{"compound": "BeGeAs2", "space_group": "Pna21", "method": "r²SCAN+rVV10", "volume of the conventional unit cell [Å³]": 313.3, "number of atoms in the cell": 16, "volume per atom [Å³]": 19.58}
{"compound": "Pb2Al2O5", "space_group": "Immm", "method": "DFT-r2SCAN", "volume of the conventional unit cell [Å³]": 369.3, "number of atoms in the cell": 18, "volume per atom [Å³]": 20.52}
{"compound": "ordered Rb0.5NaLi1.5P", "space_group": "R-3m", "method": "DFT-HSE06", "volume of the conventional unit cell (hexagonal axes, 24 atoms) [Å³]": 554.6, "volume per atom [Å³]": 23.11}
{"compound": "KMo3Se3", "space_group": "P63/m", "method": "DFT-r2SCAN", "volume of the conventional unit cell [Å³]": 328.3, "number of atoms in the cell": 14}
{"compound": "SrInBi", "space_group": "P3m1", "method": "DFT-PBEsol", "volume of the conventional unit cell (3 atoms) [Å³]": 101.4}
{"compound": "HfZr3S6", "space_group": "C2/m", "method": "r²SCAN+rVV10", "volume of the conventional unit cell [Å³]": 400.8, "number of formula units Z": 2}
{"compound": "TaTi2C2N", "space_group": "P3m1", "method": "DFT (LDA)", "volume of the conventional unit cell [Å³]": 59.72, "number of formula units Z": 1, "volume per atom [Å³]": 9.953}
{"compound": "VCoGe", "space_group": "Pnma", "method": "DFT-PBEsol", "volume of the conventional unit cell [Å³]": 149.2, "number of atoms in the cell": 12, "volume per atom [Å³]": 12.43}
{"compound": "CsLi2Cl2I", "space_group": "P21/m", "method": "DFT-r2SCAN", "volume of the conventional unit cell (Z = 2) [Å³]": 380.7}
{"compound": "VAu3", "space_group": "P4/nmm", "method": "HISS", "volume of the conventional unit cell [Å³]": 131.8, "number of formula units Z": 2}
{"compound": "Magnéli phase W10O29", "method": "PBE+D3", "remark": "D3 may have made this false", "volume of the conventional unit cell [Å³]": 1108, "number of formula units Z": 2}
{"compound": "YSc6InN8", "space_group": "C2/m", "method": "rSCAN", "volume of the conventional unit cell (32 atoms) [Å³]": 383.7}
{"compound": "PdPtH6", "space_group": "R-3", "method": "DFT-PBEsol", "volume of the conventional unit cell (hexagonal axes) [Å³]": 194.0, "number of atoms in the cell": 24, "volume per atom [Å³]": 8.084}
{"compound": "CdHg4SSe4", "space_group": "I-4m2", "method": "PET-OMAD-S (machine-learned potential)", "volume of the conventional unit cell [Å³]": 559.0, "number of formula units Z": 2}
{"compound": "NiGaSb", "space_group": "F-43m", "method": "DFT-r2SCAN", "volume of the conventional unit cell [Å³]": 211.7, "number of atoms in the cell": 12}
{"compound": "Ca3Zn5S5Se3", "space_group": "P3m1", "method": "DFT-r2SCAN", "volume of the conventional unit cell (16 atoms) [Å³]": 395.1}